Simulation summary

Crystal & Method & Unit cell volume (6 atoms) [Å³] \\
\hline
tetragonal rutile SnO$_2$ & PBEsol & 73.06 \\